Simulation summary

## orthorhombic silver bismuth diselenide (AgBiSe2) [No. 43]
r²SCAN+rVV10 shifted to the HSE06 gap results
long-wavelength refractive index: 4.60
high-frequency dielectric constant ε∞: 21.1
real part of the complex refractive index at 589 nm: 5.05
static electronic birefringence: 0.650
optical anisotropy Δn (589 nm): 0.350
threshold energy for direct absorption of 1 per micrometer: 0.89 eV

## orthorhombic Sr3Sn2O7(100) covered by tetragonal YSi2(001)
r²SCAN+rVV10 results
minimum atom–atom distance between film and substrate: 1.84 angstrom
interface dipole potential step ΔV: 3.44 eV

## tetragonal LaNiIrGa2 [No. 129]
r2SCAN meta-GGA results
ρ × λ (worst axis): 24.5 ×10⁻¹⁶ Ω m²

## Y3IrAl3SnSi [P-6]
r2SCAN meta-GGA results
cell volume per atom: 20.5 Å3/atom

## Al4NP2As [P-4m2]
LAK results
calculated Eg: 1.59 eV

## cubic spinel Zn2GeO4 [Fd-3m]
r2SCAN meta-GGA results
density of states effective mass for electrons: 0.26 m₀
Nc at room temperature: 3.3e+18 cm⁻³
gap to the next-higher conduction band: 1.88 eV
effective mass of a hole (m*h): 2.3 m₀
hole DOS mass mdh: 5.1 m₀
VB effective density of states at room temperature: 2.9e+20 cm⁻³

## orthorhombic MgCd2O3(100) [No. 36]
r2SCAN meta-GGA results
surface energy σ: 1.03 J/m^2

## orthorhombic Cs4SrCdTe4 [No. 23]
r²SCAN+rVV10 results
compression modulus: 15 GPa

## cubic MgPtSn [No. 216], neutral Mg self-interstitial (Mg_i), calculated in a cell of 24 atoms
MS2 results
density of electronic states g(E) within roughly 0.4 eV on either side of the Fermi level: 0.396 states/eV per atom

## monoclinic CaTa2O3(PO4)2 [No. 15], CB electrons
r²SCAN + spin-orbit coupling results
Seebeck coefficient at 600 K and a carrier concentration of 1e+18 cm⁻³: -738 μV K⁻¹
Seebeck coefficient at 600 K and a carrier concentration of 1e+19 cm⁻³: -540 μV K⁻¹
Seebeck coefficient at 600 K and a carrier concentration of 1e+20 cm⁻³: -342 μV K⁻¹
Seebeck coefficient at 600 K and a carrier concentration of 1e+21 cm⁻³: -146 μV K⁻¹

## rhombohedral MnFe4(0001) [No. 166], film 8.0 angstroms in thickness
WC results
workfunction: 3.73 eV

## GeV4Se4S4 [F-43m]
r2SCAN meta-GGA results
linear pressure coefficient of Eg: -23.3 meV/GPa
calculated V(dE_g/dV): 1.23 eV
calculated change in the smallest direct energy gap per unit volumetric strain: -0.96 eV
log-log slope of magnetic moment versus volume: 1.38
bulk modulus B: 52.7 GPa

## HgGa2Se3S [P1]
r²SCAN+rVV10 results
density of states effective mass for electrons: 0.16 m₀
Nc at room temperature: 1.7e+18 cm⁻³
gap to the next-higher conduction band: 1.58 eV
effective mass of a hole (m*h): 0.76 m₀
hole DOS mass mdh: 1.0 m₀
VB effective density of states at room temperature: 2.6e+19 cm⁻³

## cubic Li3AuTe2 [No. 214]
HSE06 hybrid DFT results
calculated lowest direct bandgap: 2.333 eV

## monoclinic TiTaS4 [No. 12]
r²SCAN+rVV10 results
volume-normalised absorption cross-section of a small spherical particle in water over 400–700 nm: 19 μm²/μm³
volume-normalised absorption cross-section of a small spherical particle in water over 700–1350 nm: 6.8 μm²/μm³

## HfP2O6F2 [P-3m1]
r²SCAN+rVV10 results
vibrational free energy at 50 K: 90 meV per atom
vibrational free energy at 100 K: 88 meV per atom
vibrational free energy at 200 K: 78 meV per atom
vibrational free energy at 298 K: 61 meV per atom
vibrational free energy at 600 K: -21 meV per atom
vibrational free energy at 1000 K: -181 meV per atom

## Sc2TeO6 [P42/mnm], interstitial H
r²SCAN with HSE06 band edges results
zero-phonon line for hole capture in charge state -1: 2.72 eV
Franck–Condon shift for hole capture at charge -1: 1.04 eV
mean phonon energy Eph for capture of a hole by the -1 charge state: 73 meV
HR factor S, lower limit (h⁺ capture, charge state -1): 14.3
crossing-point barrier for nonradiative multiphonon hole capture by the center in charge state -1: 0.67 eV
emission maximum assuming radiative hole capture by a center of charge -1: 1.67 eV

## monoclinic potassium lead chloride (KPb2Cl5) [No. 14]
r²SCAN+rVV10 results
density of states effective mass for electrons: 3.3 m₀
Nc at room temperature: 1.5e+20 cm⁻³
gap to the next-higher conduction band: 0.00 eV
effective mass of a hole (m*h): 2.3 m₀
hole DOS mass mdh: 3.2 m₀
VB effective density of states at room temperature: 1.4e+20 cm⁻³

## MnTlSn [I4mm]
DFT (PBEsol) results
remark: without LO-TO splitting
highest phonon wavenumber at q = 0 (without LO–TO splitting): 147 cm^-1

## tetragonal LaRuAs2 [No. 139]
r2SCAN meta-GGA results
ρ × λ (worst axis): 97.6 ×10⁻¹⁶ Ω m²

## amorphous La61Hf34Ta5 oxide
r²SCAN+rVV10 results
remark: a learned potential made the glass
cv (harmonic, 500 K): 0.344 J/g·K
cv (harmonic, 600 K): 0.352 J/g·K

## triclinic C22H29BO4 [No. 1]
r²SCAN + spin-orbit coupling results
r2SCAN band gap with spin-orbit coupling: 3.37 eV

## rhombohedral Mg2PBr [No. 166]
r2SCAN meta-GGA results
density of states effective mass for electrons: 0.72 m₀
Nc at room temperature: 1.5e+19 cm⁻³
gap to the next-higher conduction band: 1.33 eV
effective mass of a hole (m*h): 0.78 m₀
hole DOS mass mdh: 2.5 m₀
VB effective density of states at room temperature: 9.7e+19 cm⁻³

## monoclinic K2NaAcBr6 [No. 14]
r²SCAN+rVV10 results
K 3p orbital occupancy per atom: 6.0
barycentre of the filled part of the K 3p band referenced to the valence band edge Ev: -11.56 eV
Ac 6d orbital occupancy per atom: 1.7
Ac 5f orbital occupancy per atom: 0.4
barycentre of the filled part of the Ac 5f band referenced to the valence band edge Ev: -0.56 eV
Br 4p orbital occupancy per atom: 5.5

## rhombohedral C4Si [No. 160], +1.2% axial strain in the [0001] direction
mTASK results
calculated Eg: 1.79 eV

## triclinic C15H18INO [No. 2]
r²SCAN+rVV10 shifted to the HSE06 gap results
long-wavelength refractive index: 1.78
high-frequency dielectric constant ε∞: 3.16
real part of the complex refractive index at 589 nm: 1.82
static electronic birefringence: 0.232
optical anisotropy Δn (589 nm): 0.267
νd: 24

## Li2CaO2 [P-3m1]
r2SCAN meta-GGA results
magnetic moment per atom: 0.00 μB/atom

## In2Al2PSb2As [C2]
DFT (PBEsol) results
me*: 0.07 m₀

## melt-quenched amorphous (B2O3)0.394(SiO2)0.333(Al2O3)0.121(ZnO)0.152
r²SCAN+rVV10 results
remark: a learned potential made the glass
mean Born effective charge of aluminum: 2.76 e
mean Born effective charge of boron: 2.20 e
mean Born effective charge of oxygen: -1.60 e
mean Born effective charge of silicon: 3.25 e
mean Born effective charge of zinc: 2.04 e

## CoMn2S4 [Fd-3m]
r2SCAN meta-GGA results
cell volume per atom: 17.3 Å3/atom

## Zr3TiO8 [I-42m], +0.8% biaxial strain in the (001) plane
GW (G0W0 from r²SCAN) results
calculated lowest direct bandgap: 5.340 eV

## rhombohedral Al2O3(0001) covered by tetragonal NbIr(101)
r²SCAN+rVV10 results
remark: this method failed a lab check: work of separation
W_sep: 2.09 J/m^2